Crystal & Space group & Case & Theory & Remark & Result & experimental value \\
\hline
hexagonal Mn$_{5}$Si$_{3}$ & - & - & r2SCAN & - & rigidity modulus 88 GPa; elastic modulus 220 GPa & - \\
LuNiAl & #189 & - & r2SCAN & - & second-order elastic constant C$_{11}$ 151 GPa; second-order elastic constant C$_{12}$ 72.6 GPa; second-order elastic constant C$_{13}$ 102 GPa; second-order elastic constant C$_{33}$ 124 GPa; second-order elastic constant C$_{44}$ 72.0 GPa & - \\
Sr2PO3N & Pnma & Sr vacancy, site 4c at 0.16 0.25 0.58 & HSE06 & further charges may be stable & (+2/+1) double donor level above the valence band 0.78 eV; (+2/+1) double donor level below the conduction band 4.47 eV; (+1/−2) transition level above the valence band 1.24 eV; (+1/−2) transition level below the conduction band 4.01 eV & - \\
V15Al & Pm-3m & - & r2SCAN & - & volume dependence of the magnetic moment, ∂ln m/∂ln V 7.72; modulus of hydrostatic compression 155 GPa & - \\
wurtzite-stannite copper zinc silicon sulfide & - & - & LDA & - & theoretical largest gap near E$_{F}$ 1.227 eV; theoretical HOMO-LUMO gap 1.227 eV & band gap 2.97 eV (wurtz-stannite, 300 K, indirect) \\
zinkosite (zinc sulfate) & - & N replacing O, 4c site (0.35, 0.25, 0.45), most favorable growth conditions for this defect & r2SCAN with HSE06 band edges & By its imaginary polar vibration the perfect crystal would distort at 0 K, and these numbers are for the undistorted form & formation energy (E$_{F}$ = E$_{g}$/2) 2.58 eV & - \\
Ni5Pd & R32 & - & HSE06 & without LO-TO splitting & highest-frequency Γ mode without LO–TO splitting 256 cm⁻¹ & - \\
olivine-type CaYGaO4 & Pnma & at 600 K & r2SCAN & - & lattice thermal conductivity κ$_{L}$ in the a direction 3.9 W m-1 K-1; lattice thermal conductivity κ$_{l}$ in the b direction 5.6 W m-1 K-1; c-axis lattice thermal conductivity 4.9 W m-1 K-1 & - \\
cubic cesium potassium antimonide & - & H at an interstitial site, at the allowed chemical potentials that minimize its formation energy & r2SCAN+rVV10 with HSE06 band edges & further charges may be stable & formation energy (charge +1, Fermi level at VBM) 0.49 eV; formation energy (charge 0, Fermi level at VBM) 1.77 eV; formation energy (charge -1, Fermi level at VBM) 2.96 eV & - \\
Li$_{2}$BeSi & #216 & - & PBEsol & doubtful & ε(0) 23.1 & - \\
zinc selenide & - & B diffusing interstitially, zinc-blende, q = +3 & HSE06 & this method missed its lab check & migration barrier in all three dimensions 1.19 eV & - \\
tritungsten carbide & #62 & - & PBEsol & - & E$_{f}$ 0.09 eV per atom & - \\
ScSiSe3 & R-3 & Br on Se's site, in the growth that favours it most & r2SCAN+rVV10 with HSE06 band edges & - & formation energy (charge +1, Fermi level at VBM) -0.44 eV; formation energy (charge 0, Fermi level at VBM) 1.49 eV & - \\
spinel nickel germanate & - & Ni 2p3/2 XPS peak & r2SCAN+U & - & binding energy relative to the valence band maximum 856.47 eV & - \\
Li$_{2}$CeMgSe$_{4}$ & #10 & - & r2SCAN & - & conduction-band density-of-states effective mass 40 m₀; effective DOS N$_{c}$ (T = 300 K) 6.4e+21 per cm³; CB1–CB2 separation 0.00 eV; hole mass 0.94 m₀; valence band DOS mass 2.1 m₀; hole effective density of states (Nv) at 300 K 7.9e+19 per cm³ & - \\
4H-silicon carbide & #186 & Mg–Be defect pair ($\mathrm{Mg_{Si}}$–$\mathrm{Be_{Si}}$) & HSE06 & shallow levels aren't counted & highest stable charge state 0 e & - \\
CaMgZn$_{2}$Bi$_{2}$N$_{6}$ & #1 & - & PBEsol & - & bulk modulus B$_{0}$ 111 GPa & - \\
RuNi$_{3}$Si$_{8}$ & #221 & +2.4% isotropic strain within the (001) plane & r2SCAN & doubtful & strain energy per atom 7.135 meV per atom & - \\
CuSeS & #31 & - & r2SCAN & - & unscreened free-carrier plasma energy ħω_p 4.74 eV; lowest bare plasma energy over all polarisations 4.03 eV; lowest plasmon frequency 19.61 eV; absorptance averaged over the solar spectrum in the opaque limit 52 %; daylight transmittance of a 10 nm film 67 %; width of the hyperbolic region 0.00 eV & - \\
Cu2HgCl2Br2 & C2 & - & PBEsol & - & lowest optical phonon frequency at Γ (imaginary shown as negative) 28.84 cm⁻¹ & - \\
BaGa$_{2}$Al$_{2}$ & #139 & - & r2SCAN & - & Ga NQCC (absolute value) 5.86 MHz; maximum gallium nuclear quadrupole resonance (NQR) frequency 2.93 MHz; zz component of the Al electric-field-gradient tensor in its principal axis system -1.80 ×10²¹ V/m²; EFG asymmetry parameter η at the Al site 0.00; Al NQCC (absolute value) 6.39 MHz; maximum aluminum nuclear quadrupole resonance (NQR) frequency 1.92 MHz & - \\
BaLaMg$_{2}$ & #25 & - & r2SCAN & - & reflectance at a wavelength of 450 nm 49 %; reflectance at a wavelength of 550 nm 56 %; reflectance at a wavelength of 633 nm 59 %; reflectance at a wavelength of 650 nm 59 % & - \\
CaPt$_{5}$Si$_{2}$ & #71 & - & r2SCAN & - & E$_{f}$ -0.89 eV per atom & - \\
WMoSe$_{4}$ & #35 & hole transport & HSE06 with spin–orbit coupling & - & S (600 K, doping 1e+18 cm⁻³) 618 μV/K; S (600 K, doping 1e+19 cm⁻³) 421 μV/K; S (600 K, doping 1e+20 cm⁻³) 235 μV/K; S (600 K, doping 1e+21 cm⁻³) 78 μV/K & - \\
Tl$_{2}$Cu$_{2}$SnS$_{4}$ & #72 & - & r2SCAN & - & bulk modulus divided by modulus of rigidity 3.03; longitudinal wave speed c$_{L}$ 2.96 km s⁻¹; v$_{t}$ 1.41 km s⁻¹; Debye sound velocity v$_{D}$ 1.59 km s⁻¹; T$_{Debye}$ 167 K; κ$_{min}$ 0.40 W m-1 K-1 & - \\
Rb$_{2}$LiVCl$_{6}$ & #12 & - & r2SCAN+U shifted to the HSE06 gap & - & refractive index at 589 nm for light polarized at 21° to a 1.75; RI at 589 nm (along b) 1.76; 589 nm refractive index for polarization 40° off the c-axis 1.77 & - \\
BaCaMo2O8 & I-4m2 & - & r2SCAN & - & energy above the convex hull 84 meV per atom; cohesive energy 5.85 eV per atom; volumetric mass density 4.02 g/cc & - \\
CaV$_{2}$(PO$_{4}$)$_{3}$ & #5 & - & r2SCAN+U & - & bulk modulus divided by modulus of rigidity 2.47; longitudinal wave speed c$_{L}$ 8.31 km s⁻¹; v$_{t}$ 4.26 km s⁻¹; Debye sound velocity v$_{D}$ 4.77 km s⁻¹; T$_{Debye}$ 610 K; κ$_{min}$ 1.7 W m-1 K-1 & - \\
Rb2ThF6 & P-62m, No. 189 & - & r2SCAN & - & conduction-band density-of-states effective mass 2.1 m₀; effective DOS N$_{c}$ (T = 300 K) 7.7e+19 per cm³; CB1–CB2 separation 0.49 eV; hole mass 11 m₀; valence band DOS mass 23 m₀; hole effective density of states (Nv) at 300 K 2.8e+21 per cm³ & - \\
Li$_{2}$CaSi$_{4}$S$_{4}$ & #164 & - & r2SCAN+rVV10 & - & net magnetization 0.00 μB/atom & - \\
TiV$_{2}$O$_{4}$ & #227 & (331)-oriented surface & r2SCAN+U & - & surface energy γ 1.77 J/m2 & - \\
Ta4Nb3W & P4/mmm & +0.8% uniaxial strain along [100] & r2SCAN & - & theoretical bandgap 0.00 eV & - \\